First-principles data

[r2SCAN+rVV10] MgGeAs2 (space group I-42d): cell volume = 390.7 Å³, number of atoms in the cell = 16